DFT results

AM05 predicts that LuAsSSe3 in P1 has a volume of the unit cell (6 atoms) of 141.9 Å³.
DFT (r2SCAN) gives the Rh-Pt-Ga compound RhPt<sub>8</sub>Ga<sub>6</sub> in R-3 a volume of the unit cell (hexagonal axes, Z = 3) of 708.3 Å³.
PET-OMat-S (machine-learned potential) gives ordered Sn<sub>0.25</sub>Ge<sub>0.5</sub>Si<sub>0.25</sub>Se<sub>1.75</sub>S<sub>0.25</sub> in P1 a volume of the unit cell (12 atoms) of 361.3 Å³.
r²SCAN+rVV10 gives elpasolite BiNaRb<sub>2</sub>F<sub>6</sub> a volume of the unit cell of 707.6 Å³, a number of formula units Z of 4 and a volume per atom of 17.69 Å³.
DFT-PBE predicts that CaZn2As2 in P-3m1 has a volume of the unit cell of 107.0 Å³ and a number of atoms in the cell of 5.
DFT (r2SCAN) predicts that the V-Ir-Ni compound VIr<sub>4</sub>Ni<sub>3</sub> in I4/mmm has a volume of the unit cell (Z = 2) of 203.0 Å³ and a volume per atom of 12.69 Å³.
PET-OMat-S (machine-learned potential) predicts that In2Al2As3P in Amm2 has a volume of the unit cell of 409.4 Å³ and a number of formula units Z of 2.
DFT (r2SCAN) gives PaPt2B2C in I4/mmm a volume of the unit cell (Z = 2) of 153.2 Å³.
PET-OMAD-S (machine-learned potential) predicts that the magnesium oxide MgO in P4<sub>2</sub>/mnm has a volume of the unit cell of 99.70 Å³ and a number of atoms in the cell of 8.
DFT-PBEsol predicts that the Fe-Ga compound Fe<sub>7</sub>Ga in Fm-3m (remark: doubtful: the cell isn't fully relaxed) has a volume of the unit cell of 348.0 Å³ and a number of atoms in the cell of 32.
optB88-vdW gives In<sub>3</sub>PAsSb in Cm a volume of the unit cell (Z = 2) of 372.3 Å³ and a volume per atom of 31.03 Å³.
DFT-PBEsol predicts that beta-TaNO in P2<sub>1</sub>/c has a volume of the unit cell of 126.9 Å³ and a number of formula units Z of 4.